We ran r2SCAN+D3(BJ)-ATM on CdPd2Ca2 (#71) and found that its unit cell volume (10 atoms) is 222.8 Å³ and its volume per atom is 22.28 Å³.

When SiC (#186) is calculated with r2SCAN meta-GGA, the unit cell volume (Z = 32) is 670.7 Å³.